DFT results

- thulium oxysulfide (space group No. 164), p-type transport: HSE06 900 K Seebeck coefficient when doped to 1e+18 carriers per cubic centimeter 726 μV/K, 900 K Seebeck coefficient when doped to 1e+19 carriers per cubic centimeter 527 μV/K, 900 K Seebeck coefficient when doped to 1e+20 carriers per cubic centimeter 329 μV/K, 900 K Seebeck coefficient when doped to 1e+21 carriers per cubic centimeter 137 μV/K
- MgSiAsP (space group Cc), holes: HSE06 + SOC 900 K Seebeck coefficient when doped to 1e+18 carriers per cubic centimeter 711 μV/K, 900 K Seebeck coefficient when doped to 1e+19 carriers per cubic centimeter 514 μV/K, 900 K Seebeck coefficient when doped to 1e+20 carriers per cubic centimeter 327 μV/K, 900 K Seebeck coefficient when doped to 1e+21 carriers per cubic centimeter 163 μV/K
- DyAgTe2 (space group No. 113), p-type transport: r²SCAN + SOC (remark: The undoped crystal's own electrons and holes change the coefficient by 10 μV/K or more up to 10¹⁸ per cm³ at 900 K, and the second set's often at heavier doping and lower temperature too. Those values hang on the gap, and on giving electrons and holes the same relaxation time. r2SCAN usually makes a gap too narrow. In the DFT code and without spin-orbit coupling, HSE06 gives these bands a gap of 1.42 eV) 900 K Seebeck coefficient when doped to 1e+18 carriers per cubic centimeter 594 μV/K, 900 K Seebeck coefficient when doped to 1e+19 carriers per cubic centimeter 425 μV/K, 900 K Seebeck coefficient when doped to 1e+20 carriers per cubic centimeter 242 μV/K, 900 K Seebeck coefficient when doped to 1e+21 carriers per cubic centimeter 112 μV/K
- Sr5Si3 (space group No. 140), p-type transport: HSE06 + SOC 900 K Seebeck coefficient when doped to 1e+18 carriers per cubic centimeter 1 μV/K, 900 K Seebeck coefficient when doped to 1e+19 carriers per cubic centimeter 3 μV/K, 900 K Seebeck coefficient when doped to 1e+20 carriers per cubic centimeter 14 μV/K, 900 K Seebeck coefficient when doped to 1e+21 carriers per cubic centimeter 53 μV/K
- LiSr2SiO4F (space group No. 11), conduction electrons: HSE06 + SOC 900 K Seebeck coefficient when doped to 1e+18 carriers per cubic centimeter -539 μV/K, 900 K Seebeck coefficient when doped to 1e+19 carriers per cubic centimeter -343 μV/K, 900 K Seebeck coefficient when doped to 1e+20 carriers per cubic centimeter -160 μV/K
- As2Te3O11 (space group No. 2), conduction electrons: HSE06 + SOC 900 K Seebeck coefficient when doped to 1e+18 carriers per cubic centimeter -678 μV/K, 900 K Seebeck coefficient when doped to 1e+19 carriers per cubic centimeter -480 μV/K, 900 K Seebeck coefficient when doped to 1e+20 carriers per cubic centimeter -284 μV/K, 900 K Seebeck coefficient when doped to 1e+21 carriers per cubic centimeter -118 μV/K
- BaBi2O4 (space group No. 12), conduction electrons: r²SCAN + SOC 900 K Seebeck coefficient when doped to 1e+18 carriers per cubic centimeter -646 μV/K, 900 K Seebeck coefficient when doped to 1e+19 carriers per cubic centimeter -448 μV/K, 900 K Seebeck coefficient when doped to 1e+20 carriers per cubic centimeter -252 μV/K, 900 K Seebeck coefficient when doped to 1e+21 carriers per cubic centimeter -75 μV/K
- cubic hafnium tungstate, p-type transport: HSE06 + SOC (remark: The holes are so heavy that they may hop rather than move in bands, which the calculation assumes) 900 K Seebeck coefficient when doped to 1e+18 carriers per cubic centimeter 816 μV/K, 900 K Seebeck coefficient when doped to 1e+19 carriers per cubic centimeter 618 μV/K, 900 K Seebeck coefficient when doped to 1e+20 carriers per cubic centimeter 419 μV/K, 900 K Seebeck coefficient when doped to 1e+21 carriers per cubic centimeter 218 μV/K
- tribarium tungstate (space group No. 148), conduction electrons: r²SCAN + SOC 900 K Seebeck coefficient when doped to 1e+18 carriers per cubic centimeter -731 μV/K, 900 K Seebeck coefficient when doped to 1e+19 carriers per cubic centimeter -532 μV/K, 900 K Seebeck coefficient when doped to 1e+20 carriers per cubic centimeter -335 μV/K, 900 K Seebeck coefficient when doped to 1e+21 carriers per cubic centimeter -143 μV/K
- CaTi(BO3)2 (space group No. 148), p-type transport: r²SCAN + SOC 900 K Seebeck coefficient when doped to 1e+18 carriers per cubic centimeter 827 μV/K, 900 K Seebeck coefficient when doped to 1e+19 carriers per cubic centimeter 629 μV/K, 900 K Seebeck coefficient when doped to 1e+20 carriers per cubic centimeter 431 μV/K, 900 K Seebeck coefficient when doped to 1e+21 carriers per cubic centimeter 234 μV/K
- HgAs2 (space group No. 164), conduction electrons: r²SCAN + SOC (remark: The undoped crystal's own electrons and holes change the coefficient by 10 μV/K or more up to 10¹⁸ per cm³ at 300 K, up to 10¹⁹ at 600 K and up to 10²⁰ at 900 K, and the second set's often at heavier doping and lower temperature too. Those values hang on the gap, and on giving electrons and holes the same relaxation time. r2SCAN usually makes a gap too narrow. HSE06 gives these bands a gap of 0.26 eV) 900 K Seebeck coefficient when doped to 1e+18 carriers per cubic centimeter -82 μV/K, 900 K Seebeck coefficient when doped to 1e+19 carriers per cubic centimeter -118 μV/K, 900 K Seebeck coefficient when doped to 1e+20 carriers per cubic centimeter -210 μV/K, 900 K Seebeck coefficient when doped to 1e+21 carriers per cubic centimeter -98 μV/K
- lanthanum calcium borate (space group No. 5), p-type transport: HSE06 + SOC (remark: The holes are so heavy that they may hop rather than move in bands, which the calculation assumes) 900 K Seebeck coefficient when doped to 1e+18 carriers per cubic centimeter 865 μV/K, 900 K Seebeck coefficient when doped to 1e+19 carriers per cubic centimeter 666 μV/K, 900 K Seebeck coefficient when doped to 1e+20 carriers per cubic centimeter 468 μV/K, 900 K Seebeck coefficient when doped to 1e+21 carriers per cubic centimeter 272 μV/K
- YScO2Se (space group No. 11), p-type transport: HSE06 + SOC 900 K Seebeck coefficient when doped to 1e+18 carriers per cubic centimeter 680 μV/K, 900 K Seebeck coefficient when doped to 1e+19 carriers per cubic centimeter 482 μV/K, 900 K Seebeck coefficient when doped to 1e+20 carriers per cubic centimeter 286 μV/K, 900 K Seebeck coefficient when doped to 1e+21 carriers per cubic centimeter 105 μV/K
- ordered Ba0.5Ca0.5Al2O4 (space group No. 162), p-type transport: HSE06 + SOC 900 K Seebeck coefficient when doped to 1e+18 carriers per cubic centimeter 842 μV/K, 900 K Seebeck coefficient when doped to 1e+19 carriers per cubic centimeter 644 μV/K, 900 K Seebeck coefficient when doped to 1e+20 carriers per cubic centimeter 446 μV/K, 900 K Seebeck coefficient when doped to 1e+21 carriers per cubic centimeter 249 μV/K
- LiSrTa2O6(OH) (space group No. 40), p-type transport: HSE06 + SOC 900 K Seebeck coefficient when doped to 1e+18 carriers per cubic centimeter 822 μV/K, 900 K Seebeck coefficient when doped to 1e+19 carriers per cubic centimeter 624 μV/K, 900 K Seebeck coefficient when doped to 1e+20 carriers per cubic centimeter 427 μV/K, 900 K Seebeck coefficient when doped to 1e+21 carriers per cubic centimeter 237 μV/K
- ZrOF2 (space group Pca21), holes: r²SCAN + SOC 900 K Seebeck coefficient when doped to 1e+18 carriers per cubic centimeter 792 μV/K, 900 K Seebeck coefficient when doped to 1e+19 carriers per cubic centimeter 594 μV/K, 900 K Seebeck coefficient when doped to 1e+20 carriers per cubic centimeter 396 μV/K, 900 K Seebeck coefficient when doped to 1e+21 carriers per cubic centimeter 204 μV/K
- BaSn(BO3)2 (space group R-3), electrons: HSE06 + SOC 900 K Seebeck coefficient when doped to 1e+18 carriers per cubic centimeter -610 μV/K, 900 K Seebeck coefficient when doped to 1e+19 carriers per cubic centimeter -413 μV/K, 900 K Seebeck coefficient when doped to 1e+20 carriers per cubic centimeter -225 μV/K, 900 K Seebeck coefficient when doped to 1e+21 carriers per cubic centimeter -81 μV/K
- Ba2MgS3 (space group Pnma), electrons: HSE06 + SOC 900 K Seebeck coefficient when doped to 1e+18 carriers per cubic centimeter -544 μV/K, 900 K Seebeck coefficient when doped to 1e+19 carriers per cubic centimeter -347 μV/K, 900 K Seebeck coefficient when doped to 1e+20 carriers per cubic centimeter -163 μV/K
- TeSO5 (space group No. 2), p-type transport: r²SCAN + SOC (remark: The holes are so heavy that they may hop rather than move in bands, which the calculation assumes) 900 K Seebeck coefficient when doped to 1e+18 carriers per cubic centimeter 803 μV/K, 900 K Seebeck coefficient when doped to 1e+19 carriers per cubic centimeter 605 μV/K, 900 K Seebeck coefficient when doped to 1e+20 carriers per cubic centimeter 407 μV/K, 900 K Seebeck coefficient when doped to 1e+21 carriers per cubic centimeter 212 μV/K
- Nb2MoO8 (space group No. 1), p-type transport: r²SCAN + SOC 900 K Seebeck coefficient when doped to 1e+18 carriers per cubic centimeter 788 μV/K, 900 K Seebeck coefficient when doped to 1e+19 carriers per cubic centimeter 590 μV/K, 900 K Seebeck coefficient when doped to 1e+20 carriers per cubic centimeter 392 μV/K, 900 K Seebeck coefficient when doped to 1e+21 carriers per cubic centimeter 199 μV/K
- Au2TeS (space group Cm), holes: r²SCAN + SOC (remark: The undoped crystal's own electrons and holes change the coefficient by 10 μV/K or more up to 10²⁰ per cm³ at 300 K, up to 10²¹ at 600 K and up to 10²¹ at 900 K, and the second set's often at heavier doping and lower temperature too. Those values, of which some even have their sign reversed, hang on the overlap, and on giving electrons and holes the same relaxation time. r2SCAN can close a real gap. HSE06 gives these bands no gap) 900 K Seebeck coefficient when doped to 1e+18 carriers per cubic centimeter -18 μV/K, 900 K Seebeck coefficient when doped to 1e+19 carriers per cubic centimeter -16 μV/K, 900 K Seebeck coefficient when doped to 1e+20 carriers per cubic centimeter -2 μV/K, 900 K Seebeck coefficient when doped to 1e+21 carriers per cubic centimeter 67 μV/K
- PrPt2 (space group No. 227), conduction electrons: r²SCAN + SOC (remark: The undoped crystal's own electrons and holes change the coefficient by 10 μV/K or more up to 10²¹ per cm³ at 300 K, up to 10²¹ at 600 K and up to 10²¹ at 900 K, and the second set's often at heavier doping and lower temperature too. Those values, of which some even have their sign reversed, hang on the overlap, and on giving electrons and holes the same relaxation time) 900 K Seebeck coefficient when doped to 1e+18 carriers per cubic centimeter 37 μV/K, 900 K Seebeck coefficient when doped to 1e+19 carriers per cubic centimeter 37 μV/K, 900 K Seebeck coefficient when doped to 1e+20 carriers per cubic centimeter 37 μV/K, 900 K Seebeck coefficient when doped to 1e+21 carriers per cubic centimeter 30 μV/K
- ordered BeSiAs0.5P1.5 (space group No. 5), p-type transport: HSE06 + SOC 900 K Seebeck coefficient when doped to 1e+18 carriers per cubic centimeter 682 μV/K, 900 K Seebeck coefficient when doped to 1e+19 carriers per cubic centimeter 484 μV/K, 900 K Seebeck coefficient when doped to 1e+20 carriers per cubic centimeter 290 μV/K, 900 K Seebeck coefficient when doped to 1e+21 carriers per cubic centimeter 122 μV/K
- YAg(CO3)2 (space group No. 15), p-type transport: r²SCAN + SOC (remark: The holes are so heavy that they may hop rather than move in bands, which the calculation assumes) 900 K Seebeck coefficient when doped to 1e+18 carriers per cubic centimeter 844 μV/K, 900 K Seebeck coefficient when doped to 1e+19 carriers per cubic centimeter 646 μV/K, 900 K Seebeck coefficient when doped to 1e+20 carriers per cubic centimeter 447 μV/K, 900 K Seebeck coefficient when doped to 1e+21 carriers per cubic centimeter 245 μV/K
- strontium trisulfide (space group No. 41), conduction electrons: HSE06 + SOC 900 K Seebeck coefficient when doped to 1e+18 carriers per cubic centimeter -731 μV/K, 900 K Seebeck coefficient when doped to 1e+19 carriers per cubic centimeter -532 μV/K, 900 K Seebeck coefficient when doped to 1e+20 carriers per cubic centimeter -336 μV/K, 900 K Seebeck coefficient when doped to 1e+21 carriers per cubic centimeter -154 μV/K
- niobium arsenide (space group No. 109), p-type transport: r²SCAN + SOC (remark: The undoped crystal's own electrons and holes change the coefficient by 10 μV/K or more up to 10²⁰ per cm³ at 300 K, up to 10²⁰ at 600 K and up to 10²¹ at 900 K, and the second set's often at heavier doping and lower temperature too. Those values, of which some even have their sign reversed, hang on the overlap, and on giving electrons and holes the same relaxation time. r2SCAN can close a real gap. HSE06 gives these bands no gap) 900 K Seebeck coefficient when doped to 1e+18 carriers per cubic centimeter -9 μV/K, 900 K Seebeck coefficient when doped to 1e+19 carriers per cubic centimeter -8 μV/K, 900 K Seebeck coefficient when doped to 1e+20 carriers per cubic centimeter 7 μV/K, 900 K Seebeck coefficient when doped to 1e+21 carriers per cubic centimeter 64 μV/K
- gamma0-lithium magnesium orthosilicate, conduction electrons: HSE06 + SOC 900 K Seebeck coefficient when doped to 1e+18 carriers per cubic centimeter -550 μV/K, 900 K Seebeck coefficient when doped to 1e+19 carriers per cubic centimeter -354 μV/K, 900 K Seebeck coefficient when doped to 1e+20 carriers per cubic centimeter -170 μV/K
- SrYScTe4 (space group No. 10), p-type transport: HSE06 + SOC 900 K Seebeck coefficient when doped to 1e+18 carriers per cubic centimeter 342 μV/K, 900 K Seebeck coefficient when doped to 1e+19 carriers per cubic centimeter 331 μV/K, 900 K Seebeck coefficient when doped to 1e+20 carriers per cubic centimeter 168 μV/K, 900 K Seebeck coefficient when doped to 1e+21 carriers per cubic centimeter 58 μV/K
- CdAl4As4S (space group No. 160), conduction electrons: HSE06 + SOC 900 K Seebeck coefficient when doped to 1e+18 carriers per cubic centimeter -620 μV/K, 900 K Seebeck coefficient when doped to 1e+19 carriers per cubic centimeter -422 μV/K, 900 K Seebeck coefficient when doped to 1e+20 carriers per cubic centimeter -230 μV/K, 900 K Seebeck coefficient when doped to 1e+21 carriers per cubic centimeter -79 μV/K
- dolomite-type MgSn(BO3)2, p-type transport: HSE06 + SOC 900 K Seebeck coefficient when doped to 1e+18 carriers per cubic centimeter 899 μV/K, 900 K Seebeck coefficient when doped to 1e+19 carriers per cubic centimeter 701 μV/K, 900 K Seebeck coefficient when doped to 1e+20 carriers per cubic centimeter 502 μV/K, 900 K Seebeck coefficient when doped to 1e+21 carriers per cubic centimeter 303 μV/K
- chalcopyrite beryllium silicon nitride (space group No. 122), conduction electrons: r²SCAN + SOC 900 K Seebeck coefficient when doped to 1e+18 carriers per cubic centimeter -593 μV/K, 900 K Seebeck coefficient when doped to 1e+19 carriers per cubic centimeter -397 μV/K, 900 K Seebeck coefficient when doped to 1e+20 carriers per cubic centimeter -213 μV/K, 900 K Seebeck coefficient when doped to 1e+21 carriers per cubic centimeter -72 μV/K
- Zn2TaN3 (space group Cmc21), holes: r²SCAN + SOC 900 K Seebeck coefficient when doped to 1e+18 carriers per cubic centimeter 769 μV/K, 900 K Seebeck coefficient when doped to 1e+19 carriers per cubic centimeter 571 μV/K, 900 K Seebeck coefficient when doped to 1e+20 carriers per cubic centimeter 373 μV/K, 900 K Seebeck coefficient when doped to 1e+21 carriers per cubic centimeter 186 μV/K